Computed values

Crystal	Space group	System	Theory	Remark	Result
scandium platinum arsenide Sc$_5$Pt$_2$As	I4/mcm, no. 140	-	r²SCAN	-	plasma energy ħω_p 1.82 eV; Fermi velocity v$_F$ (rms) 1.93 ×10⁵ m/s; ρ$_{0λ}$ product 33.0 ×10⁻¹⁶ Ω m²; lowest plasma frequency ω$_p$ 1.63 eV; maximum Drude plasma frequency 2.15 eV; ρλ along the most favorable axis 24.6 ×10⁻¹⁶ Ω m²
strontium calcium silicide SrCaSi	Pnma, no. 62	temperature: 900	scattering in proportion to the density of states in r2SCAN with spin-orbit coupling	-	undoped Seebeck coefficient at 900 K (scattering rate proportional to the DOS) -473 μV/K
B-H-N glass (31 at.% H and 29 at.% N, balance B, 2.009 g/cc)	-	-	r2SCAN+rVV10	a learned potential made the glass	isotropic pressure 4.8 GPa
barium rhodium silicide BaRh$_6$Si$_4$	P-6m2, no. 187	-	r²SCAN	-	optical absorption per unit volume of a small spherical particle in water between 400 and 700 nm 14 μm²/μm³; optical absorption per unit volume of a small spherical particle in water between 700 and 1350 nm 4.0 μm²/μm³
Fe$_3$Co$_2$Ga intermetallic	C2/m, no. 12	-	r²SCAN	-	DOS within ~0.4 eV of E$_F$ 0.580 states/eV per atom; spin polarization ratio near the Fermi energy -50.59 %; maximum site-projected spin moment 2.881 μ_B
CsBa2Cr2H11	I4/mmm	-	r²SCAN	-	conduction-band effective mass parallel to the ab plane 2.8 m_0; effective mass of electrons along the crystallographic c axis 1.5 m_0
Mg3ZnO2S2	Pmm2	-	DFT-LDA	-	maximum phonon frequency at Γ (simulation cell) 621.9 cm⁻¹
beryllium zinc tin arsenide BeZnSn$_2$As$_4$	I-42m, no. 121	electrons	r2SCAN + spin-orbit coupling	The undoped crystal's own electrons and holes change the coefficient by 10 μV/K or more up to 10¹⁸ per cm³ at 600 K and up to 10¹⁹ at 900 K, and the second set's often at heavier doping and lower temperature too. Those values hang on the gap, and on giving electrons and holes the same relaxation time. r2SCAN usually makes a gap too narrow. HSE06 gives these bands a gap of 0.73 eV	maximum S²σ/τ at 300 K 3.9 ×10¹⁰ W/(m K² s); maximum S²σ/τ at 600 K 15 ×10¹⁰ W/(m K² s); maximum S²σ/τ at 900 K 30 ×10¹⁰ W/(m K² s)
gold gallium sulfide AuGaS$_2$	Cc, no. 9	300 K	r²SCAN	-	median phonon group velocity (heat-carrying modes, minimum-κ direction) 1.2 km s⁻¹; median phonon scattering time for heat-carrying modes in the direction of poorest heat conduction 38 ps
hexagonal CdS (10-10) with a MgO (100) overlayer	-	-	r2SCAN+rVV10	-	separation work 0.416 J/m^2; minimum distance across the interface d$_{min}$ 2.36 angstrom; potential step due to the interface dipole -1.17 eV
AsSeI	C2/m, no. 12	-	AFQMC	-	cohesive energy 2.488 eV per atom
VRhPd intermetallic	Cmcm, no. 63	-	r²SCAN	-	orbital-resolved DOS at E$_F$ for V 3d (eV⁻¹ per V atom) 1.08; orbital-resolved DOS at E$_F$ for Rh 4d (eV⁻¹ per Rh atom) 0.43; orbital-resolved DOS at E$_F$ for Pd 4d (eV⁻¹ per Pd atom) 0.29